First-principles data

r2SCAN+rVV10 gives a LaOCl(001) (P4/nmm)/GaAs(110) (F4̄3m) junction, coincidence cell 2 a work of separation of 0.182 J/m², a shortest distance across of 3.44 Å and an interface dipole of 0.0663 eV.
r²SCAN predicts that SrTi₂Ir₂ (space group I4/mmm) has a formation energy of -0.7 eV/atom.
r²SCAN predicts that Nb2Ni3Cu (space group P63/mmc) has a magnetisation of 0.40 T and a spin polarisation at Fermi level of 4 %.
GGA-PBEsol predicts that ordered YSc₀.₅In₀.₅N₂ (space group Pmmm) has a lowest optical phonon at the zone centre (negative if imaginary) of 72.63 cm⁻¹.